DFT results

According to derived from HSE06, and from the study of self-trapping (r2SCAN, with the carrier's self-interaction removed), with any spin-orbit correction, RbNaGe₂O₅ (No. 14) has a calculated band gap, with any spin-orbit shift, less the depth of the self-trapped hole's level of 2.57 eV.